{"compound": "lanthanum tin oxide (LaSnO)", "space_group": "P4/nmm, no. 129", "system": "(102) facet", "method": "DFT (r2SCAN)", "remark": "on (102), next to La and Sn", "energy barrier for H₂ dissociation from the molecularly adsorbed state (r²SCAN) [eV]": 0.66, "r²SCAN barrier height Eb for dissociative chemisorption of gaseous H₂ [eV]": 0.577, "dissociative chemisorption energy of H₂ with fragments on neighbouring sites at the r²SCAN level [eV]": 0.04, "energy of the H₂ dissociation transition state with the r2SCAN functional [eV]": 0.58}